First-principles data

When C14H26CdN2O14S2 (space group P-1) is calculated with r2SCAN+rVV10, the electron effective mass is 4.30 electron masses. We ran r2SCAN on rhombohedral Ca$_{3}$Zr$_{3}$WN$_{8}$ (space group R-3m, #166) and found that its electron effective mass is 0.38 electron masses. When HgGeSe (space group P3m1) is calculated with r2SCAN+rVV10, the electron effective mass is 0.23 electron masses. We ran TASK on tetragonal Rb$_{2}$AsCl$_{5}$ (space group I4mm, #107) (remark: doubtful) and found that its electron effective mass is 1.18 electron masses.